Calculated properties

DFT-HSE06 gives SmTbCF2 in P3m1 (remark: 4f levels left out) a theoretical lowest direct bandgap of 1.88 eV.
DFT-r2SCAN predicts that the (113) surface of Mg4Zr13O30 in P-1 (remark: perhaps lowered by a distortion) has a surface energy σ of 0.9 J/m^2.
r2SCAN+rVV10 gives amorphous Ge21Sn12Se67 (remark: a learned potential made the glass) a vibrational specific heat (harmonic, T = 500 K) of 0.297 J/g·K and a vibrational specific heat (harmonic, T = 600 K) of 0.299 J/g·K.
r2SCAN and r2SCAN+rVV10 gives CsTmZnTe3 in Cmcm an ε_inf of 6.08, an ionic permittivity of 5.18, an index of refraction (n) of 2.47, a double refraction of 0.410, a normal-incidence reflectance below the band gap of 0.179 and an electronic part of the polarisability (α_el) of 31.4 Å³ per formula unit.